Calculated properties

Within r2SCAN+U, CaYMn2O6 in Pmn21 is found to have a shear modulus μ of 77.8 GPa, a Young's modulus E of 205 GPa, a Poisson's ratio of 0.32, a D_calc of 5.15 g/cm3, a bulk modulus B of 187 GPa and a universal anisotropy of 0.41.

Within r2SCAN, orthorhombic MgTi4N5 in Immm is found to have a shear modulus μ of 201 GPa, a Young's modulus E of 482 GPa, a Poisson's ratio of 0.20, a D_calc of 4.99 g/cm3, a bulk modulus B of 268 GPa and a universal anisotropy of 0.01.

Within r2SCAN, orthorhombic ZrPt6Zn5 in Cmmm is found to have a shear modulus μ of 69.4 GPa, a Young's modulus E of 186 GPa, a Poisson's ratio of 0.34, a D_calc of 14.8 g/cm3, a bulk modulus B of 193 GPa and a universal anisotropy of 0.45.

Within r2SCAN+rVV10, Hg2GaTe3Br in P21 is found to have a shear modulus μ of 11 GPa and a Young's modulus E of 29 GPa.

rhombohedral CsMgH3 in R-3m was studied in r2SCAN, where its shear modulus μ equals 20 GPa and its Young's modulus E equals 48 GPa.

rhombohedral Ca3Y3ScSe8 in R-3m was studied in r2SCAN+rVV10, where its shear modulus μ equals 39.1 GPa, its Young's modulus E equals 96.5 GPa, its Poisson's ratio equals 0.23, its D_calc equals 4.61 g/cm3, its bulk modulus B equals 60.4 GPa and its universal anisotropy equals 0.81.

Hf3Ni4Si2 in P-62m was studied in r2SCAN, where its shear modulus μ equals 73.1 GPa, its Young's modulus E equals 193 GPa, its Poisson's ratio equals 0.32, its D_calc equals 10.6 g/cm3, its bulk modulus B equals 180 GPa and its universal anisotropy equals 1.9.

Within r2SCAN+rVV10, monoclinic BaCa5As4 in C2/m is found to have a shear modulus μ of 17.3 GPa, a Young's modulus E of 44.1 GPa, a Poisson's ratio of 0.27, a D_calc of 3.45 g/cm3, a bulk modulus B of 23.3 GPa and a universal anisotropy of 5.0.

orthorhombic SrCaSn in Pnma was studied in r2SCAN, where its shear modulus μ equals 22 GPa and its Young's modulus E equals 53 GPa.

orthorhombic In2RhS4 in Imma was studied in r2SCAN, where its shear modulus μ equals 26.0 GPa, its Young's modulus E equals 69.9 GPa, its Poisson's ratio equals 0.35, its D_calc equals 5.13 g/cm3, its bulk modulus B equals 75.6 GPa and its universal anisotropy equals 0.80.

Within r2SCAN+rVV10, monoclinic TiSe3 in P2_1/m is found to have a shear modulus μ of 23 GPa and a Young's modulus E of 57 GPa.

tetragonal YPdCuGe2 in I-4m2 was studied in r2SCAN, where its shear modulus μ equals 48.8 GPa, its Young's modulus E equals 129 GPa, its Poisson's ratio equals 0.32, its D_calc equals 7.69 g/cm3, its bulk modulus B equals 117 GPa and its universal anisotropy equals 0.21.

Within r2SCAN+rVV10, monoclinic Bi2O2(SO4) in C2/c is found to have a shear modulus μ of 44 GPa and a Young's modulus E of 116 GPa.

monoclinic SrAg2GeSe2S2 in C2 was studied in r2SCAN, where its shear modulus μ equals 16.0 GPa, its Young's modulus E equals 42.7 GPa, its Poisson's ratio equals 0.34, its D_calc equals 5.13 g/cm3, its bulk modulus B equals 40.4 GPa and its universal anisotropy equals 0.70.

LaZnPO in R-3m was studied in r2SCAN, where its shear modulus μ equals 54.1 GPa, its Young's modulus E equals 137 GPa, its Poisson's ratio equals 0.27, its D_calc equals 5.64 g/cm3, its bulk modulus B equals 98.4 GPa and its universal anisotropy equals 0.07.

Within r2SCAN, hexagonal Ba2Pt3Zn6 in P-62m is found to have a shear modulus μ of 21.9 GPa, a Young's modulus E of 58.6 GPa, a Poisson's ratio of 0.34, a D_calc of 9.01 g/cm3, a bulk modulus B of 58.0 GPa and a universal anisotropy of 0.26.

Within r2SCAN+rVV10, tetragonal Sr8As5S in I-4 is found to have a shear modulus μ of 24.0 GPa, a Young's modulus E of 60.4 GPa, a Poisson's ratio of 0.26, a D_calc of 4.49 g/cm3, a bulk modulus B of 41.6 GPa and a universal anisotropy of 0.46.

GeSi11C12 in Pmc21 was studied in r2SCAN+rVV10, where its shear modulus μ equals 197 GPa and its Young's modulus E equals 459 GPa.

tetragonal Pt9In2Ga in P4/mmm was studied in r2SCAN, where its shear modulus μ equals 70.1 GPa, its Young's modulus E equals 190 GPa, its Poisson's ratio equals 0.36, its D_calc equals 18 g/cm3, its bulk modulus B equals 226 GPa and its universal anisotropy equals 0.34.

rhombohedral Sc2Ta3Hg2C4 in R-3m was studied in r2SCAN, where its shear modulus μ equals 52 GPa and its Young's modulus E equals 142 GPa.

Within r2SCAN, hexagonal SmCrGe3 in P6_3/mmc is found to have a shear modulus μ of 51.2 GPa, a Young's modulus E of 128 GPa, a Poisson's ratio of 0.25, a D_calc of 7.39 g/cm3, a bulk modulus B of 82.5 GPa and a universal anisotropy of 0.16.

orthorhombic ZrIrZn in Cmcm was studied in r2SCAN, where its shear modulus μ equals 72.7 GPa, its Young's modulus E equals 191 GPa, its Poisson's ratio equals 0.31, its D_calc equals 11.3 g/cm3, its bulk modulus B equals 170 GPa and its universal anisotropy equals 0.25.

tetragonal Cs2NaMnF6 in I4/mmm was studied in r2SCAN+U, where its shear modulus μ equals 21.2 GPa, its Young's modulus E equals 54.2 GPa, its Poisson's ratio equals 0.28, its D_calc equals 4.57 g/cm3, its bulk modulus B equals 40.5 GPa and its universal anisotropy equals 0.42.

Within r2SCAN, orthorhombic La2MnNiSi4 in Amm2 is found to have a shear modulus μ of 63.3 GPa, a Young's modulus E of 157 GPa, a Poisson's ratio of 0.24, a D_calc of 5.56 g/cm3, a bulk modulus B of 99.9 GPa and a universal anisotropy of 0.15.